DFT results

Sr₆AgCu (space group P3̄1c), Pt-on-Ag substitution (Pt_Ag), 1 out of 4 by r2SCAN+SOC (remark: doubtful: it includes the strain energy of another functional's geometry) → substitution energy E_sub -1.7 eV
Tl2Cu(SO4)2·6H2O (space group P21/c) by r²SCAN → C11 42.7 GPa, C12 20.1 GPa, C13 25.5 GPa, C22 42.7 GPa, C23 17.4 GPa, C33 39.9 GPa
BeAg₂GeTe₃Se (space group P1), +1.5% isotropic strain within the (001) plane by GGA-PBEsol → lowest zone-centre optic mode frequency (negative when imaginary) 28.58 cm⁻¹
ordered Mg₀.₂₅Cd₀.₅Zn₀.₂₅Sb (space group Pc), temperature: 300 by Boltzmann equation in r2SCAN → direction-averaged lattice contribution to the thermal conductivity at room temperature from Boltzmann transport theory at the r2SCAN level 1.21 W/(m K), 300 K lattice thermal conductivity (LTC) in the lowest-κ direction from r2SCAN Boltzmann transport calculations 1.10 W/(m K), max-to-min anisotropy ratio of the phonon thermal conductivity at room temperature from r²SCAN BTE calculations 1.25, average phonon linewidth-to-frequency ratio at room temperature from the Boltzmann transport equation with r2SCAN 4.18 %, relative coherence contribution to the lattice thermal conductivity at room temperature (BTE, r2SCAN) 10.48 %